Rb2AgCdCl5 (space group Cmc21) by r2SCAN+rVV10 -> energy spacing of the two uppermost valence bands 0.00 eV
GaAl$_{2}$Te$_{3}$ (space group C2/m, monoclinic) by r2SCAN+rVV10 -> electric field gradient V$_{zz}$ at Ga -10.0 ×10²¹ V/m², EFG asymmetry (Ga) 0.03, Ga NQCC (absolute value) 41.5 MHz, position of the highest-frequency peak in the gallium NQR spectrum 20.7 MHz
MnHfSb2O8 (space group Cmmm), at 600 K by r2SCAN+U -> cutoff frequency for 50% of the phonon heat transport in 100 nm grains 97 1/cm, cutoff frequency for 90% of the phonon heat transport in 100 nm grains 293 1/cm
Zn$_{4}$S$_{2}$SeTe (space group Pm, monoclinic) by PET-MAD-S 1.6+D3(BJ) (machine-learned potential) -> lowest zone-center optical phonon frequency (negative if imaginary) 50.79 1/cm
Mn$_{6}$Fe$_{17}$O$_{32}$ (space group C2/m, monoclinic) by r2SCAN+U -> cell volume per atom 11.1 Å3/atom
Sr$_{3}$Zn$_{4}$Ge$_{4}$ (space group Immm, orthorhombic) by r2SCAN -> stiffness coefficient c$_{11}$ 135 GPa, stiffness coefficient c$_{12}$ 23.9 GPa, stiffness coefficient c$_{13}$ 33.0 GPa, stiffness coefficient c$_{22}$ 86.2 GPa, stiffness coefficient c$_{23}$ 29.8 GPa, stiffness coefficient c$_{33}$ 129 GPa
W$_{2}$SeS$_{3}$ (space group P-6m2, hexagonal) by r2SCAN and r2SCAN+rVV10 -> n$_{o}$ 3.697, n (E ∥ c) 2.383
TlHPbF$_{6}$ (space group P1, triclinic) by SevenNet-0 (machine-learned potential) (remark: without LO-TO splitting) -> highest optical phonon frequency at Γ 1443 1/cm